DFT results

According to r2SCAN, a (101)-oriented EuCo2As2 surface (I4/mmm, No. 139) (top layer half a layer of Eu, then Co) has a tensile surface stress τ averaged over in-plane directions of 0.0 N/m.